{"compound": "MgGaIO₆", "space_group": "P312", "method": "r2SCAN+rVV10", "unit cell volume [Å³]": 92.34, "number of atoms in the cell": 9}
{"compound": "TiCo6Ge3Si3", "space_group": "P-6m2", "method": "PET-OMat-S (machine-learned potential)", "unit-cell volume (13 atoms) [Å³]": 160.2}
{"compound": "Sr5Co2Fe2O11", "space_group": "I4/mmm", "method": "r2SCAN+U", "unit cell volume (Z = 2) [Å³]": 535.2}
{"compound": "PdPtCdPb", "space_group": "Cmcm", "method": "r²SCAN", "volume of the conventional unit cell (Z = 4) [Å³]": 306.7}
{"compound": "InAl2N3", "space_group": "P3m1", "method": "GGA-PBEsol", "cell volume V (Z = 1) [Å³]": 72.26}
{"compound": "Rb2Ti3CrO9", "space_group": "C2/m", "method": "PBE+U", "volume of the unit cell [Å³]": 864.6, "number of formula units Z": 4}
{"compound": "olivine-type Cd₂GeO₄", "space_group": "Pnma", "method": "MS2", "volume of the conventional unit cell [Å³]": 384.7, "number of atoms in the cell": 28}
{"compound": "ScCuSn", "space_group": "P6₃mc", "method": "optB86b-vdW", "conventional cell volume [Å³]": 113.4, "number of atoms in the cell": 6}